Simulation summary

With DFT-r2SCAN, we obtain for Y$_4$C$_2$BiSb [P-6m2] a theoretical band gap of 0.00 eV. With DFT-r2SCAN, we obtain for YBiO$_4$ [P2$_1$/c] a field gradient Vzz (Y) of 5.04 ×10²¹ V/m², a field gradient's asymmetry (Y) of 0.81, a field gradient Vzz (Bi) of 12.5 ×10²¹ V/m², a field gradient's asymmetry (Bi) of 0.43, a quadrupole coupling size (Bi) of 127 MHz and a highest NQR line (Bi) of 20.9 MHz. Calculations on BaMgF$_4$ [Cmc2$_1$] with r2SCAN+SOC yield a valence spin splitting of 13 meV, a valence spin splitting coefficient α of 0.10 eV Å and a conduction spin splitting of 0.00 meV. Calculations on MgMoTeO$_6$ [P312] (using the MgMnTeO$_6$ cell parameters) with PBEsol+DMFT yield a largest lasting moment of a d shell in the paramagnet of 0.000 μB and a largest instantaneous moment of a d shell of 1.609 μB. With DFT-r2SCAN, we obtain for RbGdP$_4$O$_{12}$ [P2$_1$/c] a magnetisation of 0.33 T. With HSE06+SOC, we obtain for p-type transport in hexagonal CdS a highest power factor over relaxation time (with a coefficient of at least 100 microvolt per K, 300 K) of 11 ×10¹⁰ W/(m K² s). With DFT-HSE06, we obtain for B$_9$C$_2$N$_9$ [P1] a theoretical band gap of 3.52 eV. With DFT-r2SCAN, we obtain for the Sc$_2$PdZn$_6$(110) surface [C2/m] (slab thickness = 9.5 Å) a density of states within about 0.2 eV of the Fermi level of 0.524 states/eV per atom. Calculations on the Ca$_3$IrO$_6$(10-1) surface [P2$_1$/c] (O termination above O) with DFT-r2SCAN yield a surface energy of 1.30 J/m2. Calculations on Sr$_6$Bi$_3$O$_2$ [I4/mmm] with r2SCAN+rVV10 yield a states at Fermi level with spin-orbit coupling of 0.33 per eV per atom. With r2SCAN+SOC, we obtain for Pb$_2$GdAl$_3$O$_8$ [Pn-3m] an orbital moments (spins along a, Gd) of 0.012 μB. Calculations on Nb$_2$Se$_9$ [P-1] with r2SCAN+rVV10 yield a distance to the next valence band of 0.01 eV. Calculations on Nd$_2$Ni$_5$B$_4$ [C2/m] with DFT-r2SCAN yield a states at the Fermi level per eV per atom of its element (Nd 5d) of 0.48, a states at the Fermi level per eV per atom of its element (Ni 3d) of 0.52 and a states at the Fermi level per eV per atom of its element (B 2p) of 0.25. With r2SCAN+rVV10 with HSE06 band edges, we obtain for VRh$_3$(110)/HoNiSb(110) (remark: this method failed a lab check: a barrier's change between two metals on one substrate; 4f levels left out) an electron barrier of 0.31 eV and a hole barrier of 0.11 eV. With DFT-HSE06, we obtain for Ba$_3$SrSn$_2$S$_8$ [C2] a highest zone-centre vibration of the computed cell of 361.4 cm⁻¹ and an energy of mixing from Sr2SnS4 and Ba2SnS4 in the Ama2 structure of -1.517 meV/atom. With r2SCAN+rVV10, we obtain for MnAg$_5$ [Cmmm] a theoretical band gap of 0.00 eV. Calculations on Y$_3$Ag [P4/mmm] with DFT-r2SCAN yield an elastic constant (C11) of 91.0 GPa, an elastic constant (C12) of 24.5 GPa, an elastic constant (C13) of 33.6 GPa, an elastic constant (C33) of 79.0 GPa, an elastic constant (C44) of 36.6 GPa and an elastic constant (C66) of 25.4 GPa. With DFT-r2SCAN, we obtain for Mg$_4$ZnGa$_2$ [R-3m] a bulk modulus of 50 GPa. Calculations on Ta$_3$WCo$_2$ [Fmm2] with r2SCAN+rVV10 yield a volume of 14.8 Å³/atom. Calculations on CrPd9Ga2 [P4/mmm] with DFT-r2SCAN yield an electrons per atom (filled shells, Cr 3d) of 4.8, a band centre from the Fermi level (filled shells, Cr 3d) of -1.90 eV, an electrons per atom (filled shells, Pd 4d) of 9.3, a band centre from the Fermi level (filled shells, Pd 4d) of -2.77 eV, an electrons per atom (filled shells, Ga 4s) of 1.2 and a band centre from the Fermi level (filled shells, Ga 4s) of -6.47 eV. With r2SCAN+rVV10 with HSE06 band edges, we obtain for the V$_{\mathrm{Zn}}$ defect in Mg$_2$HgZnSe$_4$ [I-42m] (remark: further charges may be stable) a zero phonon line (electron capture at charge -1) of 0.99 eV, a relaxation energy (electron capture at charge -1) of 0.50 eV, a mean phonon energy (electron capture at charge -1) of 21 meV, a lower bound on the Huang Rhys factor (electron capture at charge -1) of 24.0, a classical barrier to nonradiative capture (electron capture at charge -1) of 0.12 eV and an emission peak if radiative (electron capture at charge -1) of 0.49 eV. With r2SCAN+rVV10, we obtain for BaPdSb3 [Cmcm] a width of hyperbolic range of 0.69 eV and a mean interband ε2 from 800 to 2500 nm of 33. With r2SCAN with HSE06 band edges, we obtain for the Zr$_{\mathrm{Zn}}$ defect in ZnInGaO$_4$ [R3m] (in the growth environment that most promotes this defect) (remark: further charges may be stable) a formation energy with Fermi level at valence band top (charge +2) of -4.64 eV, a formation energy with Fermi level at valence band top (charge +1) of -1.74 eV and a formation energy with Fermi level at valence band top (charge 0) of 1.24 eV. With r2SCAN+U+rVV10, we obtain for VOCl [Pmmn] a vibrational free energy (50 K) of 57 meV/atom, a vibrational free energy (100 K) of 56 meV/atom, a vibrational free energy (200 K) of 45 meV/atom, a vibrational free energy (298 K) of 27 meV/atom, a vibrational free energy (600 K) of -68 meV/atom and a vibrational free energy (1000 K) of -251 meV/atom.